{"formula": "GdCu2Zn3", "sg": "P6/mmm", "xc": "r²SCAN", "mean Bader charge (Gd) [e]": 1.52, "mean Bader charge (Cu) [e]": -0.45, "mean Bader charge (Zn) [e]": -0.21}
{"formula": "PdPt2Ag6 intermetallic", "sg": "C2/m", "xc": "r²SCAN", "mean Bader charge (Pd) [e]": -0.20, "mean Bader charge (Pt) [e]": -0.31, "mean Bader charge (Ag) [e]": 0.14}